Formula	Space group	Case	Theory	Remark	Result
monoclinic Ta₅Cu	C2/m	-	r²SCAN	-	states at Fermi level with spin-orbit coupling 0.81 per eV per atom; cohesive energy with spin-orbit coupling 6.84 eV/atom
C10H6N2O4	P-1	-	r2SCAN+rVV10	-	elastic constant (C44) 7.6 GPa; elastic constant (C55) 6.1 GPa; elastic constant (C66) 10.4 GPa; elastic constant (C14) 2.5 GPa; elastic constant (C15) -0.5 GPa; elastic constant (C16) 0.3 GPa
Y9Mg4Ir	P63/mmc	-	r²SCAN	-	mean Bader basin volume (Mg) 30.5 Å³; mean Bader basin volume (Ir) 40.0 Å³
orthorhombic Ca₄Pt₃Au	Pmm2	-	r²SCAN	-	interband ε2 (0.5 eV) 6.8; interband ε2 (0.75 eV) 5.5; interband ε2 (1 eV) 14; interband ε2 (1.25 eV) 18; interband ε2 (1.5 eV) 16; interband ε2 (2 eV) 17
P-421m BaTe3(100) on I41/amd NbBO4(110)	-	-	r2SCAN+rVV10 with HSE06 band edges	-	valence offset (film less substrate) 3.12 eV; conduction offset (film less substrate) 0.20 eV
orthorhombic Ca₃Ni	Cmcm	-	r2SCAN+rVV10	-	layer spacing in the crystal 6.40 Å; shortest contact between layers 3.97 Å
Pt6InAs	P4/mmm	-	r²SCAN	-	resistivity times mean free path along worst axis 20.2 ×10⁻¹⁶ Ω m²
tetragonal Ba₂LaCu₂NbO₈	I4/mcm	-	r2SCAN shifted to the HSE06 gap	-	computed onset above band gap 0.60 eV; onset of direct absorption at 10 per μm 3.38 eV; direct absorption at 589 nm 0.00 per μm; efficiency of an ideal solar cell 0.5 μm thick by direct absorption 2.7 %
orthorhombic AuInSn	Pnma	-	r²SCAN	-	mean Bader basin volume (Au) 26.0 Å³; mean Bader basin volume (In) 22.4 Å³; mean Bader basin volume (Sn) 24.7 Å³
orthorhombic FeNi₂B	Pnma	-	r2SCAN with spin–orbit coupling	-	orbital moments (spins along b, Ni) 0.018 μB
monoclinic C₁₂H₈MnN₂O₄	C2/c	-	r2SCAN+rVV10	-	volume 9.6 Å³/atom
tetragonal LaNiBi₂	P4/nmm	-	r2SCAN+rVV10	-	states at the Fermi level per eV per atom of its element (La 5d) 0.62; states at the Fermi level per eV per atom of its element (La 4f) 0.12; states at the Fermi level per eV per atom of its element (Ni 3d) 1.09; states at the Fermi level per eV per atom of its element (Bi 6s) 0.023; states at the Fermi level per eV per atom of its element (Bi 6p) 0.47
CdSe/Zn₀.₁₈₇₅Cd₀.₈₁₂₅Se₀.₅₆₂₅Te₀.₄₃₇₅ heterostructure (substrate: Zn₀.₁₂₅Cd₀.₈₇₅Se(001))	-	-	HSE06 with spin–orbit coupling	-	electron barrier from the first layer into the second 0.319 eV; hole barrier from the first layer into the second -0.513 eV; computed first layer's gap 1.37 eV; computed second layer's gap 1.18 eV
Ba4P2I	R-3m	-	r2SCAN+rVV10	-	nearest neighbours (Ba–P) 3.18 Å; nearest neighbours (Ba–I) 3.67 Å
Mn2IrCo2PdAl2	Imma	-	PBEsol+DMFT	-	largest lasting moment of a d shell in the paramagnet 3.607 μB; largest instantaneous moment of a d shell 3.757 μB
PdNiCu3	C2/c	on the lattice of PdAuCu3	PBEsol+DMFT	-	computed band gap 0.00 eV
bixbyite Sc₂O₃	-	P on the O site (PO), optimal growth conditions for forming the defect	r2SCAN with HSE06 band edges	further charges may be stable	formation energy with Fermi level in mid gap 3.46 eV
hexagonal Lu₂In	P6₃/mmc	-	r²SCAN	metallic, and in good metals electrons carry most of the heat	electronic thermal conductivity by Wiedemann Franz at 300 K (PBEsol) 10 W/(m K); bulk over shear modulus 1.77; longitudinal sound speed 3.36 km/s; transverse sound speed 1.91 km/s; mean sound speed 2.12 km/s; Debye temperature 213 K; minimum lattice thermal conductivity 0.46 W/(m K)
Mg2ZnO3	P-3m1	-	r²SCAN	-	quadrupole coupling size (Zn) 1.43 MHz; highest NQR line (Zn) 0.430 MHz
TiMo2Si6	C222	-	WC	-	density of states within about 0.2 eV of the Fermi level 0.372 states/eV per atom
Zn2GeTe4	I-42m	-	r2SCAN and r2SCAN+rVV10	-	electronic permittivity 9.55; ionic permittivity 2.16; refractive index 3.09; birefringence 0.072; reflectance below the gap 0.261; electronic polarisability 37.4 Å³ per formula unit
Zr3TiSb2	Immm	-	r²SCAN	-	formation energy -0.75 eV/atom
orthorhombic CaIrIn	Pnma	-	GGA-PBEsol	-	density of states within about 0.4 eV of the Fermi level 0.459 states/eV per atom; shear modulus (Hill average) 30.22 GPa; Young's modulus (Hill average) 81.60 GPa; Poisson's ratio (Hill average) 0.350; longitudinal speed of sound in a polycrystal 3.813 km/s; transverse speed of sound in a polycrystal 1.832 km/s
rhombohedral BaPb(BO₃)₂	R-3	-	r²SCAN	-	energy above hull 0.0 meV/atom; cohesive energy 5.75 eV/atom; density 5.59 g/cm³; formation energy with spin-orbit coupling -2.297 eV/atom
tetragonal In₇P₅As₂	I-4m2	+4.5% equibiaxial strain in (100), other strain components zero	r²SCAN	-	energy relative to the unstrained cell 46.73 meV/atom; mean in-plane stress, positive in tension 5.705 GPa
chalcopyrite MgSiP2	I-42d	electrons	PBEsol on HSE06 bands	-	drift mobility at 300 K 510 cm²/(V s); weighted mobility at 300 K 100 cm²/(V s); diffusion coefficient at 300 K 13 cm²/s; momentum relaxation time at 300 K 100 fs; acoustic branches share of resistance to nearest 5 percent 20; conductivity mass at 300 K 0.36 m_e
Ga₂AsP(112) (P-4m2) [zincblende (110)] on a BP(110) (F-43m) substrate	-	-	r2SCAN+rVV10	-	work of separation 1.46 J/m²; shortest distance across 2.04 Å; interface dipole -0.73 eV
TaNbCrFe	F-43m	-	r²SCAN	-	electrons per atom (filled shells, Ta 5d) 4.0; band centre from the Fermi level (filled shells, Ta 5d) -2.54 eV; electrons per atom (filled shells, Nb 4d) 4.3; band centre from the Fermi level (filled shells, Nb 4d) -2.61 eV; electrons per atom (filled shells, Cr 3d) 5.3; band centre from the Fermi level (filled shells, Cr 3d) -1.57 eV
tetragonal Pd₈In₂As	P4/mmm	-	r²SCAN	-	density 10.83 g/cm³; energy above competing phases 5 meV/atom; cohesive energy 4.19 eV/atom; states at Fermi level 0.25 per eV per atom
tetragonal AgAu₅Al	P4/mmm	-	r²SCAN	-	interband ε2 (0.5 eV) 101; interband ε2 (0.75 eV) 53; interband ε2 (1 eV) 30; interband ε2 (1.25 eV) 20; interband ε2 (1.5 eV) 17; interband ε2 (2 eV) 5.9
trigonal Ni₂AgCu₂In	P3m1	-	WC	doubtful: it includes the strain energy of another functional's geometry	formation energy 0.09 eV/atom
monoclinic ZrV₂SeS₅	Cm	-	r2SCAN+rVV10	-	volume 19.8 Å³/atom